PBEsol run on Cr4N [Cmmm, no. 65] (remark: doubtful: it relaxed to a cell whose proportions differ from the given one's by over 8%) finished: lowest optical-branch frequency at the BZ center (negative for an imaginary mode) = 59.05 1/cm